Computed values

W₂Ru₅Ir (Amm2, #38) was studied in DFT-r2SCAN, where its ρλ product along the least favorable axis equals 12.4 ×10⁻¹⁶ Ω m².